Calculated properties

According to r2SCAN+rVV10, Tm2Te5O13 (P-1) has a C44 of 25.5 GPa, a C55 of 40.6 GPa, a C66 of 29.6 GPa, a C14 of 8.3 GPa, a C15 of -2.1 GPa and a C16 of 0.7 GPa.
At the r²SCAN level, monoclinic lanthanum niobium oxide LaNb₃O₉ (P2₁/m) shows a C46 of -2.3 GPa.
At the r2SCAN+rVV10 level, triclinic Tl₃SbS₄ (P1̄) shows a C45 of -1.7 GPa, a C46 of 0.5 GPa and a C56 of -0.6 GPa.
According to r²SCAN, monoclinic uranyl molybdate (UMoO₆) (P2₁/c) has a C44 of 22.7 GPa, a C55 of 31.0 GPa, a C66 of 11.1 GPa, a C15 of -5.0 GPa, a C25 of 4.9 GPa and a C35 of -6.4 GPa.
At the r2SCAN+rVV10 level, monoclinic Ta₂PdSe₄S₂ (C2/m) shows a C11 of 38.0 GPa, a C12 of 12.6 GPa, a C13 of 19.5 GPa, a C22 of 161 GPa, a C23 of 24.8 GPa and a C33 of 149 GPa.
According to r²SCAN, YNi6Si6 (P-4b2) has a C11 of 296 GPa, a C12 of 131 GPa, a C13 of 123 GPa, a C33 of 303 GPa, a C44 of 87.9 GPa and a C66 of 90.4 GPa.
According to r²SCAN, orthorhombic Ag₂HgSiSe₂S₂ (Fmm2) has a C11 of 68.5 GPa, a C12 of 35.8 GPa, a C13 of 47.4 GPa, a C22 of 98.1 GPa, a C23 of 51.7 GPa and a C33 of 71.8 GPa.
At the r2SCAN+rVV10 level, monoclinic calcium lanthanum selenide CaLa₅Se₆ (C2/m) shows a C11 of 119 GPa, a C12 of 38.9 GPa, a C13 of 57.4 GPa, a C22 of 119 GPa, a C23 of 57.8 GPa and a C33 of 99.1 GPa.
According to r2SCAN+rVV10 and r2SCAN, CdBeTe2 (I-42d) has a C11 of 76.2 GPa, a C12 of 40.9 GPa, a C13 of 40.0 GPa, a C33 of 66.2 GPa, a C44 of 31.8 GPa and a C66 of 32.4 GPa.
According to r²SCAN, monoclinic Bi₂GeO₅ (Cm) has a C46 of 1.5 GPa.
According to r²SCAN, trigonal RbSb(AsO₄)₂ (P3̄) has a C15 of 0.8 GPa.
According to r²SCAN, hexagonal calcium palladium silicide Ca₆Pd₂Si (P6̄2m) has a C11 of 54.5 GPa, a C12 of 36.5 GPa, a C13 of 29.9 GPa, a C33 of 60.6 GPa and a C44 of 25.8 GPa.
At the r²SCAN level, tetragonal Nb₃PdCu intermetallic (I4mm) shows a C11 of 255 GPa, a C12 of 157 GPa, a C13 of 133 GPa, a C33 of 294 GPa, a C44 of 63.1 GPa and a C66 of 79.5 GPa.
According to r²SCAN, hexagonal Ti₃RhIr₂Ga₃ intermetallic (P6̄2m) has a C11 of 335 GPa, a C12 of 183 GPa, a C13 of 107 GPa, a C33 of 296 GPa and a C44 of 88.2 GPa.
At the r²SCAN level, cubic indium niobium fluoride InNbF₆ (Fm3̄m) shows a C11 of 29.5 GPa, a C12 of 6.3 GPa and a C44 of 0.2 GPa.
At the r²SCAN level, Zr2Te (C2/m) shows a C44 of 70.3 GPa, a C55 of 45.1 GPa, a C66 of 10.0 GPa, a C15 of -10.0 GPa, a C25 of -6.5 GPa and a C35 of 10.2 GPa.
At the r2SCAN+rVV10 level, orthorhombic barium scandium phosphide Ba₂ScP₂ (Ibam) shows a C11 of 60.9 GPa, a C12 of 39.9 GPa, a C13 of 32.4 GPa, a C22 of 84.1 GPa, a C23 of 21.8 GPa and a C33 of 85.1 GPa.
According to r²SCAN, monoclinic scandium gallium nitride ScGa₃N₄ (Cm) has a C11 of 289 GPa, a C12 of 110 GPa, a C13 of 128 GPa, a C22 of 313 GPa, a C23 of 118 GPa and a C33 of 291 GPa.
According to r2SCAN+U, triclinic magnesium titanium oxide MgTi₈O₁₆ (P1) has a C45 of -24.8 GPa, a C46 of -5.6 GPa and a C56 of -4.0 GPa.
According to r²SCAN, Be2Si2AsP3 (C2) has a C11 of 194 GPa, a C12 of 58.8 GPa, a C13 of 37.8 GPa, a C22 of 169 GPa, a C23 of 58.7 GPa and a C33 of 189 GPa.
At the r²SCAN level, AlAsO4 (Cmmm) shows a C11 of 666 GPa, a C12 of 16.6 GPa, a C13 of 150 GPa, a C22 of 365 GPa, a C23 of 147 GPa and a C33 of 569 GPa.
At the r²SCAN level, tetragonal titanium tantalum silicide TiTa₂Si₂ (P4/mbm) shows a C11 of 388 GPa, a C12 of 103 GPa, a C13 of 133 GPa, a C33 of 339 GPa, a C44 of 159 GPa and a C66 of 135 GPa.
At the r²SCAN level, monoclinic indium tin oxide In₁₅SnO₂₄ (C2) shows a C11 of 251 GPa, a C12 of 126 GPa, a C13 of 126 GPa, a C22 of 246 GPa, a C23 of 126 GPa and a C33 of 249 GPa.
According to r²SCAN, orthorhombic VPd₅Cu₄ intermetallic (Pmma) (remark: elastically unstable) has a C11 of 285 GPa, a C12 of 146 GPa, a C13 of 89.0 GPa, a C22 of 199 GPa, a C23 of 180 GPa and a C33 of 243 GPa.